At the r2SCAN+rVV10 level, TiMn3RuP4 (space group P21/m) shows a unit cell volume (18 atoms) of 222.7 Å³. According to DFT-PBEsol, HgAlInS2Te2 (space group No. 5) has a unit cell volume (Z = 2) of 400.5 Å³. According to vdW-DF2, CuGe2P3 (space group No. 8) has a unit cell volume (Z = 2) of 259.3 Å³. At the DFT (LDA) level, LaAgO (space group No. 129) shows a unit cell volume of 119.3 Å³, a number of atoms in the cell of 6 and a volume per atom of 19.89 Å³. At the DFT-r2SCAN level, La5ScZn4 (space group No. 123) shows a unit cell volume of 274.4 Å³ and a number of formula units Z of 1. According to r2SCAN+D4, Mg2Zn3Te5 (space group No. 160) has a unit cell volume (hexagonal axes) of 906.5 Å³ and a number of formula units Z of 3. According to DFT-r2SCAN, LaAlTeO6 (space group No. 188) has a unit cell volume (Z = 2) of 232.9 Å³. At the MS1 level, TaIrAl (space group No. 189) shows a unit cell volume of 137.9 Å³ and a number of atoms in the cell of 9. At the MACE-MPA-0 (machine-learned potential) level, SrHfSe3 (space group No. 221) shows a unit cell volume of 140.2 Å³ and a number of atoms in the cell of 5. According to DFT-r2SCAN, BeTe (space group No. 136) has a unit cell volume (8 atoms) of 190.6 Å³. According to r2SCAN+D3(BJ), ZrSn3S8 (space group No. 12) has a unit cell volume of 552.8 Å³, a number of atoms in the cell of 24 and a volume per atom of 23.04 Å³. According to MACE-MPA-0 (machine-learned potential), ordered PbSe0.25S0.5Te0.25 (space group No. 65) has a unit cell volume (16 atoms) of 483.9 Å³. At the PBEsol+D3(BJ) level, CaMgAgAuCd (space group No. 20) shows a unit cell volume of 422.7 Å³ and a number of atoms in the cell of 20. At the r2SCAN+D3(BJ)-ATM level, Ti2NbIn (space group P4/mmm) shows a unit cell volume of 72.34 Å³ and a number of formula units Z of 1. According to PET-MAD-S 1.6 (machine-learned potential), W2MoO9 (space group No. 65) has a unit cell volume (24 atoms) of 357.5 Å³ and a volume per atom of 14.89 Å³. At the DFT-r2SCAN level, Ti6ON2 (space group No. 162) shows a unit cell volume of 110.3 Å³ and a number of formula units Z of 1. According to optB88-vdW, CsAuO (space group No. 139) has a unit cell volume (24 atoms) of 658.7 Å³. At the DFT-r2SCAN level, Na3FeO2 (space group No. 12) shows a unit cell volume (Z = 2) of 227.3 Å³ and a volume per atom of 18.94 Å³. According to DFT-r2SCAN, Sc3AlB4 (space group No. 47) has a unit cell volume of 97.20 Å³ and a number of formula units Z of 1. At the r2SCAN+U level, h-LiMnBO3 shows a unit cell volume of 181.1 Å³ and a number of formula units Z of 3. At the DFT-r2SCAN level, NbCo4Al3 (space group No. 139) shows a unit cell volume of 195.3 Å³ and a number of formula units Z of 2. At the r2SCAN-L level, Ta3Pd2 (space group No. 139) shows a unit cell volume of 169.2 Å³ and a number of formula units Z of 2. According to r2SCAN+rVV10, MgZrSnO4 (space group P-1) has a unit cell volume of 640.1 Å³ and a number of formula units Z of 6. According to DFT-r2SCAN, Ca3Mg2Cu2As4 (space group No. 164) has a unit cell volume of 234.6 Å³ and a number of atoms in the cell of 11. At the DFT-HSE06 level, MgCo2P2 (space group No. 69) shows a unit cell volume (Z = 4) of 245.5 Å³ and a volume per atom of 12.28 Å³. At the optPBE-vdW level, Hf2TeSH2Br2 (space group No. 6) shows a unit cell volume of 163.4 Å³, a number of atoms in the cell of 8 and a volume per atom of 20.42 Å³. According to DFT-r2SCAN, MnCo3N (space group Pm-3m) has a unit cell volume (Z = 1) of 52.55 Å³. At the DFT-r2SCAN level, Li4PtAs2 (space group No. 58) shows a unit cell volume (14 atoms) of 228.9 Å³ and a volume per atom of 16.35 Å³. According to DFT (LDA), Ga5Al3Te8 (space group No. 156) has a unit cell volume of 463.9 Å³, a number of formula units Z of 1 and a volume per atom of 28.99 Å³. At the EAM (force field) level, Ag4CuPd5 (space group No. 38) shows a unit cell volume (20 atoms) of 306.4 Å³. At the r2SCAN+rVV10 level, CsBeH3 (space group Immm) shows a unit cell volume of 373.6 Å³ and a number of atoms in the cell of 20. According to r2SCAN+U, Pb2CrVO7F (space group P21) has a unit cell volume of 364.8 Å³ and a number of formula units Z of 2.